{"compound": "cubic AlY₃N", "space_group": "Pm3̄m", "method": "DFT (PBEsol)", "cell volume [Å³]": 105.4, "number of atoms in the cell": 5, "volume per atom [Å³]": 21.09}
{"compound": "double perovskite IrCuLa₂O₆", "space_group": "P1̄", "method": "r2SCAN+U", "conventional cell volume (Z = 2) [Å³]": 253.6, "volume per atom [Å³]": 12.68}
{"compound": "Sc5C2", "space_group": "R-3m", "method": "DFT (r2SCAN)", "volume of the unit cell (hexagonal axes, Z = 3) [Å³]": 403.4}
{"compound": "trigonal GeBi₄STe₆", "space_group": "P3̄m1", "method": "optPBE-vdW", "unit cell volume [Å³]": 404.5, "number of atoms in the cell": 12, "volume per atom [Å³]": 33.71}
{"compound": "tetragonal AuPr₂Sb₄", "space_group": "P4̄m2", "method": "DFT (PBEsol)", "volume of the unit cell [Å³]": 191.5, "number of atoms in the cell": 7}
{"compound": "triclinic NiLaF₇", "space_group": "P1̄", "method": "DFT (r2SCAN)", "unit cell volume [Å³]": 204.8, "number of atoms in the cell": 18}
{"compound": "monoclinic Sn₄CdMgO₆", "space_group": "Pm", "method": "DFT (r2SCAN)", "volume of the conventional unit cell [Å³]": 215.1, "number of formula units Z": 1, "volume per atom [Å³]": 17.92}
{"compound": "CdHgSSe", "space_group": "P3m1", "method": "DFT (r2SCAN)", "unit cell volume (8 atoms) [Å³]": 219.5, "volume per atom [Å³]": 27.43}
{"compound": "trigonal Cd₆Se₃Te₂S", "space_group": "P31m", "method": "hybrid DFT (HSE06)", "unit cell volume [Å³]": 364.2, "number of formula units Z": 1}
{"compound": "monoclinic V₂MgCl₆", "space_group": "C2/m", "method": "rVV10", "remark": "not the ground state", "cell volume [Å³]": 393.4, "number of formula units Z": 2}
{"compound": "monoclinic KPHSe₃", "space_group": "C2/m", "method": "r2SCAN+rVV10", "unit cell volume [Å³]": 597.6, "number of formula units Z": 4, "volume per atom [Å³]": 24.90}
{"compound": "tetragonal PbSrSe₂", "space_group": "P4/mmm", "method": "DFT (r2SCAN)", "unit cell volume (Z = 1) [Å³]": 120.7}
{"compound": "monoclinic AgP₂BiSe₆", "space_group": "P2₁", "method": "PET-OMat-S (machine-learned potential)", "unit-cell volume (20 atoms) [Å³]": 589.5}
{"compound": "tetragonal HgPb₄Te₅", "space_group": "I4/mmm", "method": "GFN1-xTB (tight binding)", "volume of the conventional unit cell (20 atoms) [Å³]": 593.1}
{"compound": "trigonal Al₆PtCoNb₄", "space_group": "P3̄m1", "method": "DFT (PBEsol)", "unit-cell volume (Z = 1) [Å³]": 179.3}
{"compound": "WO3", "space_group": "P4/nmm", "method": "DFT (PBEsol)", "unit cell volume (Z = 2) [Å³]": 111.5, "volume per atom [Å³]": 13.94}
{"compound": "InPd₂Ho Heusler compound", "method": "DFT (r2SCAN)", "cell volume [Å³]": 303.7, "number of atoms in the cell": 16, "volume per atom [Å³]": 18.98}
{"compound": "CrB-type YSi", "space_group": "Cmcm", "method": "hybrid DFT (HSE06)", "cell volume (8 atoms) [Å³]": 172.3}
{"compound": "hexagonal close-packed Ir", "method": "DFT (PBEsol)", "volume of the conventional unit cell [Å³]": 28.29, "number of atoms in the cell": 2}
{"compound": "trigonal NpTlCl₆", "space_group": "P3̄1c", "method": "r2SCAN+U", "unit cell volume (16 atoms) [Å³]": 526.1}
{"compound": "Mg2GeS4", "space_group": "Fd-3m", "method": "HSEsol", "unit cell volume [Å³]": 1066, "number of atoms in the cell": 56}
{"compound": "trigonal In₃B₃P₅As", "space_group": "P3m1", "method": "DFT (PBE)", "unit cell volume [Å³]": 226.4, "number of atoms in the cell": 12}
{"compound": "Mg2ZrPd", "space_group": "F-43m", "method": "DFT (r2SCAN)", "volume of the conventional unit cell [Å³]": 295.8, "number of atoms in the cell": 16, "volume per atom [Å³]": 18.49}
{"compound": "NdSb2O4Cl", "space_group": "P4/mmm", "method": "DFT (PBEsol)", "unit cell volume (8 atoms) [Å³]": 125.4, "volume per atom [Å³]": 15.67}
{"compound": "cubic ZnPtSi", "space_group": "F4̄3m", "method": "DFT (LDA)", "conventional cell volume [Å³]": 189.1, "number of atoms in the cell": 12, "volume per atom [Å³]": 15.75}
{"compound": "Mn3RuGaSb5", "space_group": "P21/c", "method": "r2SCAN+rVV10", "unit cell volume [Å³]": 1669, "number of atoms in the cell": 80, "volume per atom [Å³]": 20.86}
{"compound": "trigonal InAsCrO₆", "space_group": "P312", "method": "MACE-MPA-0 (machine-learned potential)", "volume of the conventional unit cell [Å³]": 98.92, "number of formula units Z": 1}
{"compound": "monoclinic SnHfSe₄", "space_group": "P2/m", "method": "r2SCAN+rVV10", "unit cell volume [Å³]": 155.9, "number of formula units Z": 1}
{"compound": "cubic SnPtTh", "space_group": "F4̄3m", "method": "r2SCAN+rVV10", "cell volume [Å³]": 310.6, "number of atoms in the cell": 12, "volume per atom [Å³]": 25.88}
{"compound": "rock-salt AgF", "space_group": "Fm3̄m", "method": "DFT (LDA)", "cell volume V (Z = 4) [Å³]": 109.5}
{"compound": "rhombohedral NbHf₂C₂", "space_group": "R3̄m", "method": "r2SCAN-L", "unit-cell volume (hexagonal axes) [Å³]": 213.0, "number of atoms in the cell": 15, "volume per atom [Å³]": 14.20}
{"compound": "rhombohedral Al₃Ga₂N₃P₂", "space_group": "R3m", "method": "DFT (LDA)", "unit cell volume (hexagonal axes, Z = 3) [Å³]": 415.2}